Calculated properties

compound	symmetry	case	theory	result
monoclinic ordered Ca2MgS0.5Se2.5	C2/m	-	LDA	E_form -1.84 eV per atom
monoclinic PtSr8Si2O14	C2	-	r2SCAN	convex hull distance ΔE_hull 3 meV atom⁻¹; atomisation energy per atom 5.70 eV per atom; density 5.35 g cm⁻³; formation enthalpy with spin-orbit coupling -2.941 eV per atom
hexagonal Sr5P3H	P63/mcm	-	HSE06	calculated band-gap energy 1.46 eV
tetragonal Ag7MgSr2	P-4m2	-	r2SCAN	absorptive part of the interband relative permittivity at 0.5 eV 77; absorptive part of the interband relative permittivity at 0.75 eV 50; absorptive part of the interband relative permittivity at 1 eV 30; absorptive part of the interband relative permittivity at 1.25 eV 16; absorptive part of the interband relative permittivity at 1.5 eV 15; absorptive part of the interband relative permittivity at 2 eV 7.7
trigonal Ag4LiCl5	P3m1	-	r2SCAN+rVV10	mean Bader atomic volume of lithium 3.7 Å³; mean Bader atomic volume of silver 23.3 Å³; mean Bader atomic volume of chlorine 29.3 Å³
tetragonal Au2CuLi	P4/mmm	-	r2SCAN	density of states at the Fermi level 0.25 per eV per atom
cubic MnKCl3	-	-	r2SCAN+U	bandgap pressure coefficient αP -14.2 meV/GPa; calculated hydrostatic deformation potential of the gap (dE_g/dlnV) 0.51 eV; calculated volume deformation potential of the minimum direct band gap 0.28 eV; logarithmic volume derivative of the magnetic moment 0.12; bulk modulus B 36.2 GPa
tetragonal Ga4Pt3TiY2	P-4m2	-	r2SCAN	Ga 4s electron count per atom (filled states) 1.1; barycentre of the filled part of the Ga 4s band referenced to the Fermi energy -6.94 eV; Ga 4p electron count per atom (filled states) 2.3; barycentre of the filled part of the Ga 4p band referenced to the Fermi energy -3.17 eV
monoclinic La2O6Se	C2/c	-	r2SCAN	minimum Se–O interatomic distance 1.64 Å; minimum La–O interatomic distance 2.38 Å
cubic Hg4Pt	Im-3m	-	r2SCAN	bulk modulus B 76 GPa
cubic ordered Mg0.75Zn0.25O	P-43m	self-localized hole	r2SCAN	stabilisation energy of the self-trapped state 0.42 eV; height of the level above the top of the valence band 1.01 eV; strain energy of the distorted lattice 0.59 eV; barrier height for site-to-site hopping 0.12 eV
monoclinic Al4SrO7	C2/c	neutral missing Sr atom, Sr-rich	r2SCAN	unrelaxed defect formation energy 11.66 eV
tetragonal PtRh2Mg3	P4/mmm	-	r2SCAN	width of the photon-energy range with hyperbolic dispersion 0.00 eV; mean imaginary part of the interband dielectric function from 800 to 2500 nm 33
Na2CoGeO4	Pc	-	r2SCAN+U	net magnetic moment μ 0.38 μB/atom
triclinic Zr3MgO4N2	P1	-	HSE06	calculated band-gap energy 4.09 eV
rhombohedral Li2KSb	R-3m	-	PET-OMAD-S+D3(BJ) (machine-learned potential)	lowest optical-branch frequency at the BZ center (negative for an imaginary mode) 94.23 cm^-1